1. rhombohedral NaScO₂ (0001) on tetragonal CuAlSe₂ (101): r2SCAN+rVV10 with HSE06 band edges VBM of NaScO₂ relative to CuAlSe₂ 1.15 eV, CBM of NaScO₂ relative to CuAlSe₂ 4.63 eV
2. orthorhombic Mg₂SiO₄ (010) on rhombohedral InGaZnO₄ (112̄0): r2SCAN+rVV10 with HSE06 band edges VBM of Mg₂SiO₄ relative to InGaZnO₄ -0.89 eV, CBM of Mg₂SiO₄ relative to InGaZnO₄ 2.91 eV
3. tetragonal BaAl₂Te₄ (100) on tetragonal Bi₂O₂Se (112): r2SCAN+rVV10 with HSE06 band edges VBM of BaAl₂Te₄ relative to Bi₂O₂Se -0.16 eV
4. Pnma MoO3(100) on I-42d ZnSiAs2(110): r2SCAN+rVV10 with HSE06 band edges VBM of MoO₃ relative to ZnSiAs₂ -3.07 eV, CBM of MoO₃ relative to ZnSiAs₂ -1.56 eV
5. P-6m2 GaSe(0001) on Pmc21 ScAlN2(010) [wurtzite (10-10)]: r2SCAN+rVV10 with HSE06 band edges VBM of GaSe relative to ScAlN₂ -0.487 eV, CBM of GaSe relative to ScAlN₂ -2.92 eV
6. orthorhombic SrZrO₃ (010) on cubic BaSnO₃ (100): r2SCAN+rVV10 with HSE06 band edges VBM of SrZrO₃ relative to BaSnO₃ 0.0641 eV, CBM of SrZrO₃ relative to BaSnO₃ 2.78 eV
7. cubic InP (110) on cubic CdSe (110): r2SCAN+rVV10 with HSE06 band edges VBM of InP relative to CdSe 0.355 eV, CBM of InP relative to CdSe 0.347 eV
8. rhombohedral TlErS₂ (0001) on tetragonal AgInTe₂ (001): r2SCAN+rVV10 with HSE06 band edges (remark: 4f levels left out) VBM of TlErS₂ relative to AgInTe₂ 1.04 eV, CBM of TlErS₂ relative to AgInTe₂ 2.06 eV
9. F-43m AlP(111)A on F-43m GaAs(111)B, fit 3: r2SCAN+rVV10 with dielectric-dependent hybrid r2SCAN band edges (remark: not checked against measurements) VBM of AlP relative to GaAs -1.36 eV
10. tetragonal AlInP₂ (112) [zincblende (110)] on tetragonal CdSnP₂ (110), lattice match 3: hybrid DFT (HSE06) (remark: not checked against measurements) VBM of AlInP₂ relative to CdSnP₂ -0.35 eV, CBM of AlInP₂ relative to CdSnP₂ 0.63 eV
11. I-42d ZnSnP2(110) on P-4m2 CdZnTe2(100) [zincblende (110)]: r2SCAN+rVV10 with HSE06 band edges VBM of ZnSnP₂ relative to CdZnTe₂ 0.36 eV, CBM of ZnSnP₂ relative to CdZnTe₂ 0.55 eV
12. SiC (100) [F4̄3m] on orthorhombic CaB₂O₄ (101): r2SCAN+rVV10 with HSE06 band edges VBM of SiC relative to CaB₂O₄ 3.88 eV, CBM of SiC relative to CaB₂O₄ -1.12 eV